DFT results

At the BLYP level, Y2NAs (space group P3m1, trigonal) shows a unit cell volume of 103.6 Å³ and a number of formula units Z of 1.

At the DFT-HSE06 level, Ta2Nb2AsBi3 (space group Pmm2, orthorhombic) shows a cell volume (Z = 1) of 169.8 Å³.

At the DFT-PBEsol level, SbAgSn2Bi2 (space group P-6m2, hexagonal) shows a unit cell volume of 158.3 Å³, a number of atoms in the cell of 6 and a volume per atom of 26.38 Å³.

According to PET-MAD-S 1.6+D3(BJ) (machine-learned potential), gamma-InSe (space group R3m) has a cell volume (hexagonal axes, 12 atoms) of 350.8 Å³.

At the DFT-r2SCAN level, Sr3GaN3 (space group R3m, rhombohedral) shows a unit-cell volume (hexagonal axes, Z = 3) of 417.1 Å³.

According to rigid-ion Morse (force field), rutile GeO2 (space group P42/mnm, tetragonal) has a conventional cell volume (Z = 2) of 56.42 Å³.

At the DFT-PBEsol level, Sc3AlN4 (space group Cm, monoclinic) (remark: doubtful: it relaxed to a cell whose proportions differ from the given one's by over 8%) shows a cell volume of 198.3 Å³, a number of formula units Z of 2 and a volume per atom of 12.39 Å³.

At the r2SCAN+rVV10 level, Mo2SSeTe2 (space group P3m1, trigonal) shows a cell volume of 134.5 Å³ and a number of formula units Z of 1.

At the DFT-PBEsol level, GaAlN2 (space group P-4m2) shows a unit cell volume (8 atoms) of 87.33 Å³.

At the PET-OMat-S (machine-learned potential) level, Hf2W7 (space group P-3m1, trigonal) shows a cell volume V of 153.1 Å³, a number of formula units Z of 1 and a volume per atom of 17.01 Å³.

At the DFT-HSE06 level, CdGaSbSe (space group R3m, rhombohedral) shows a cell volume V (hexagonal axes, Z = 3) of 347.7 Å³.

At the r2SCAN+U+rVV10 level, (VO)2(SO4)2·H2O (space group P-1, triclinic) shows a unit-cell volume (Z = 2) of 419.9 Å³ and a volume per atom of 12.35 Å³.

According to DFT-r2SCAN, MoTiC2 (space group P-3m1, trigonal) has a volume of the unit cell (Z = 1) of 42.67 Å³.

At the SevenNet-0 (machine-learned potential) level, RuCoAl2 (space group P4/mmm, tetragonal) shows a unit-cell volume (Z = 1) of 50.73 Å³.

At the PET-OMat-S (machine-learned potential) level, PtPd2Au (space group C2/m) shows a cell volume V of 127.8 Å³ and a number of atoms in the cell of 8.

According to DFT-r2SCAN, In2Ga3AsP4 (space group R3m, rhombohedral) has a unit cell volume (hexagonal axes) of 687.3 Å³ and a number of formula units Z of 3.